Calculated properties

According to r2SCAN meta-GGA, YbHg2 (P6/mmm) has a DOS(E_F) of 0.73 per eV per atom. According to r2SCAN meta-GGA, LaIr2GeAs (P4/nmm) has a DOS(E_F) of 0.34 per eV per atom. At the r2SCAN meta-GGA level, Ni3InTe2 (I4/mmm) shows a DOS(E_F) of 0.46 per eV per atom. According to r2SCAN meta-GGA, IrV2Te6 (C2/m) has a DOS(E_F) of 0.22 per eV per atom. At the r2SCAN meta-GGA level, Hf2NbGe (P4/mmm) shows a DOS(E_F) of 0.74 per eV per atom. According to r²SCAN+rVV10, PuSbTe (P4/nmm) has a DOS(E_F) of 0.17 per eV per atom. According to r2SCAN meta-GGA, Ni2Ga (P-3m1) has a DOS(E_F) of 0.46 per eV per atom. At the r2SCAN meta-GGA level, Y2ZrZn (P4/mmm) shows a DOS(E_F) of 0.70 per eV per atom. At the r²SCAN+rVV10 level, Ca2Pd3Bi4 (I4/mmm) shows a DOS(E_F) of 0.42 per eV per atom. According to r2SCAN meta-GGA, YGaAl4 (Immm) has a DOS(E_F) of 0.37 per eV per atom. According to r2SCAN meta-GGA, Sc4Ag2In5 (P2/m) has a DOS(E_F) of 0.70 per eV per atom. At the r2SCAN meta-GGA level, W2CoIr9 (P4/mmm) shows a DOS(E_F) of 0.47 per eV per atom. At the r2SCAN meta-GGA level, ZrNb3C4 (Cmmm) shows a DOS(E_F) of 0.36 per eV per atom. According to r2SCAN meta-GGA, ScTa2Fe3 (P4/mmm) has a DOS(E_F) of 0.51 per eV per atom. According to r2SCAN meta-GGA, HfNb6Sn6 (P6/mmm) has a DOS(E_F) of 0.40 per eV per atom. At the r2SCAN meta-GGA level, HfZrRhPd (F-43m) shows a DOS(E_F) of 0.83 per eV per atom. According to r2SCAN meta-GGA, LaEu2Pt3Pb3 (Amm2) has a DOS(E_F) of 0.93 per eV per atom. According to r2SCAN meta-GGA, SrRhSn3 (I4mm) has a DOS(E_F) of 0.35 per eV per atom. According to r2SCAN meta-GGA, D019 TiAl3 has a DOS(E_F) of 0.54 per eV per atom. According to r2SCAN meta-GGA, Zr3MoRh2 (P-3m1) has a DOS(E_F) of 0.56 per eV per atom. At the r2SCAN meta-GGA level, ScHfB4 (P6/mmm) shows a DOS(E_F) of 0.21 per eV per atom. According to r2SCAN meta-GGA, IrPdSb (P21/m) has a DOS(E_F) of 0.20 per eV per atom. At the r2SCAN meta-GGA level, SrIr (P63/mmc) shows a DOS(E_F) of 0.26 per eV per atom. At the r2SCAN meta-GGA level, ScHf3Ni2 (Pmc21) shows a DOS(E_F) of 0.50 per eV per atom. According to r2SCAN meta-GGA, BiGaAsO6 (P-31c) has a DOS(E_F) of 0.22 per eV per atom. According to r2SCAN meta-GGA, Y6CoSn2 (Imm2) has a DOS(E_F) of 0.39 per eV per atom. At the r2SCAN meta-GGA level, Zr4C2SbTe (P-6m2) shows a DOS(E_F) of 0.38 per eV per atom. According to r2SCAN meta-GGA, BaLaPt2 (R-3m) has a DOS(E_F) of 0.52 per eV per atom. According to r2SCAN meta-GGA, Mg5Ni6Ga (Immm) has a DOS(E_F) of 0.35 per eV per atom. At the r2SCAN meta-GGA level, Zr2CrNi9 (P4/mmm) shows a DOS(E_F) of 0.66 per eV per atom. At the r2SCAN meta-GGA level, LaPdPtGe2 (P4/nmm) shows a DOS(E_F) of 0.50 per eV per atom. At the r2SCAN meta-GGA level, La3Pd6Al2 (Im-3m) shows a DOS(E_F) of 0.38 per eV per atom.